r2SCAN+D3(BJ) predicts that the Bi_Zr defect in zirconium trisulfide (P21/m, #11) (on 1 of 8 sublattice sites) (remark: doubtful: it includes the strain energy of another functional's geometry) has a substitution energy of 5.85 eV.

MACE-MPA-0 (machine-learned potential) predicts that the Hf_Al defect (site 2 of 3) in Al6Fe (Cmcm, #63) (on 1 of 24 sublattice sites) has a substitution energy of -0.21 eV.

hybrid DFT (HSE06) predicts that the Zn_Ga defect (site 1 of 3) in Ga5InP4As2 (C222, #21) (on 1 of 10 sublattice sites) (remark: doubtful: it includes the strain energy of another functional's geometry) has a substitution energy of 1.18 eV.

DFT-PBEsol gives the S_Te defect (8-fold site) in Ni6GeTe2 (I4mm, #107) (on 1 of 8 sublattice sites) a substitution energy of -0.34 eV.

hybrid DFT (HSE06) gives In substituting for Al in Ti3AlB4 (Pmmm) (1 in 4) a substitution energy of 1.17 eV.

hybrid DFT (HSE06) predicts that the Sb_Ge defect (site 2 of 2) in Ge2Bi2Te5 (R3m, #160) (on 1 of 8 sublattice sites) (remark: doubtful: it includes the strain energy of another functional's geometry) has a substitution energy of 0.50 eV.

DFT-PBEsol predicts that the In_Sn defect in SnAg2SrS3Se (P1, #1) (on 1 of 4 sublattice sites) has a substitution energy of -0.40 eV.

r2SCAN+SOC predicts that the Pb_Sb defect in Ca5Sb3 (P63/mcm, #193) (on 1 of 12 sublattice sites) (remark: doubtful: it includes the strain energy of another functional's geometry) has a substitution energy of 1.07 eV.

PET-OMat-S (machine-learned potential) gives the Al_Sn defect in Sn4Rh4Ba3 (I-42m, #121) (on 1 of 12 sublattice sites) a substitution energy of 0.17 eV.

DFT-PBEsol predicts that the In_Sn defect (3-fold site) in ordered Sn0.5Ge0.5S0.25Te0.75 (R3m, #160) (on 1 of 8 sublattice sites) has a substitution energy of 0.07 eV.

SevenNet-0 (machine-learned potential) predicts that the Ga_Sn defect (site 2 of 3) in Sn4Cu3PdLa2 (C222, #21) (on 1 of 12 sublattice sites) has a substitution energy of 0.06 eV.

DFT (r2SCAN) gives the Al_Ga defect (next to 4 Sb) in Ga7P2As2Sb3 (P1, #1) (on 1 of 14 sublattice sites) a substitution energy of -0.02 eV.

PET-OMAD-S (machine-learned potential) gives Ge substituting for As (site 1 of 2) in Ga2Al2As3Sb (Cmm2) (1 in 12) a substitution energy of 1.11 eV.

PET-OMat-S (machine-learned potential) gives the Li_Ni defect in Ga6Ni2Co (P-3m1, #164) (on 1 of 8 sublattice sites) a substitution energy of 0.81 eV.

PET-OMat-S+D3(BJ) (machine-learned potential) gives the Cl_Se defect (14-fold site) in La4N2Se3 (C2/c, #15) (on 1 of 12 sublattice sites) a substitution energy of -0.85 eV.

PET-OMat-S (machine-learned potential) gives Al substituting for In (site 1 of 3) in In3Ga2P5 (Cm) (1 in 9) a substitution energy of -0.82 eV.

r2SCAN+rVV10 gives the As_S defect (site 2 of 4) in MoW2SnS8 (P-6m2, #187) (on 1 of 24 sublattice sites) (remark: doubtful: it includes the strain energy of another functional's geometry) a substitution energy of 1.98 eV.

DFT (r2SCAN) gives the Sn_Ta defect in perovskite potassium tantalate (on 1 of 8 sublattice sites) a substitution energy of 6.87 eV.

MACE-MPA-0 (machine-learned potential) predicts that the Mn_Sn defect in L12 SnPd3 (on 1 of 8 sublattice sites) has a substitution energy of 1.06 eV.

PET-OMat-S (machine-learned potential) predicts that the P_Te defect (site 1 of 3) in Y3GeTe2 (C2/m, #12) (on 1 of 12 sublattice sites) has a substitution energy of -0.56 eV.

DFT-PBEsol gives the Si_P defect in AlGa2N2P (P63mc, #186) (on 1 of 6 sublattice sites) a substitution energy of 1.25 eV.

r2SCAN+rVV10 gives the Li_Pd defect in PdRhY2 (P4/mmm, #123) (on 1 of 8 sublattice sites) a substitution energy of 1.82 eV.

DFT (r2SCAN) gives the Ga_Ge defect (site 2 of 3) in NiPt3Y2Ge4 (C222, #21) (on 1 of 12 sublattice sites) a substitution energy of -0.57 eV.

PET-MAD-S 1.6 (machine-learned potential) predicts that the P_Bi defect in Bi2ZnZr3Hf3 (P31m, #157) (on 1 of 12 sublattice sites) has a substitution energy of -1.66 eV.